AFQMC on cohesion (against r2SCAN+rVV10) run on LiAlSnS4 (space group I-4) finished: auxiliary-field quantum Monte Carlo correction to the cohesive energy = -0.02 eV/atom
AFQMC on cohesion (against r2SCAN) run on Sr3CaO4 (space group Pm-3m) finished: auxiliary-field quantum Monte Carlo correction to the cohesive energy = -0.08 eV/atom
AFQMC on cohesion (against r2SCAN) run on lithium orthoantimonate (space group P2/c) finished: auxiliary-field quantum Monte Carlo correction to the cohesive energy = 0.03 eV/atom
AFQMC on cohesion (against r2SCAN+rVV10) run on barium chloroiodide (space group Pnma) finished: auxiliary-field quantum Monte Carlo correction to the cohesive energy = -0.14 eV/atom